Within DFT-HSE06, Ba2DyAg5S6 (barium dysprosium silver sulfide) (space group C2/m, no. 12) (remark: 4f levels left out) is found to have a calculated E_g^dir of 2.43 eV.
Within DFT-r2SCAN, ordered NbAs0.5P0.5 (space group Imm2, no. 44) is found to have a Nb 4d contribution to N(E_F) in states per eV per Nb atom of 0.17, an As 4s contribution to N(E_F) in states per eV per As atom of 0.001, an As 4p contribution to N(E_F) in states per eV per As atom of 0.023 and a P 3p contribution to N(E_F) in states per eV per P atom of 0.022.
InAl3N2As2 (space group P3m1, no. 156) was studied in DFT-r2SCAN, where its density equals 4.447 g/cc, its ⟨d_NN⟩ equals 2.090 Å, its unit cell dimension a equals 3.682 Å, its unit-cell edge length c equals 11.88 Å and its mean bond length between the N site and its 4 nearest neighbours equals 2.112 Å.
Within DFT-r2SCAN, CuVO3 (space group Cm) is found to have an energy above the convex hull of 49 meV per atom, a cohesive energy (E_coh) of 5.29 eV per atom and a density of 3.70 g/cc.